{"formula": "CsTl2In3F12", "sg": "R-3m", "xc": "r²SCAN shifted to the HSE06 gap", "direct optical absorption onset E_onset at 1 μm⁻¹ [eV]": 5.46, "calculated absorption onset relative to the band gap [eV]": 0.17, "direct optical absorption onset E_onset at 10 μm⁻¹ [eV]": 5.73, "optical absorption coefficient for vertical transitions at a wavelength of 589 nm [per μm]": 0.00, "η_max of an ideal 0.5 μm thick solar cell (direct transitions only) [%]": 0.0}
{"formula": "trigonal VUKCl₆", "sg": "P-31c", "xc": "r²SCAN+U+rVV10 shifted to the HSE06 gap", "direct optical absorption onset E_onset at 1 μm⁻¹ [eV]": 3.26, "calculated absorption onset relative to the band gap [eV]": 0.01, "direct optical absorption onset E_onset at 10 μm⁻¹ [eV]": 3.69, "optical absorption coefficient for vertical transitions at a wavelength of 589 nm [per μm]": 0.00, "η_max of an ideal 0.5 μm thick solar cell (direct transitions only) [%]": 2.0}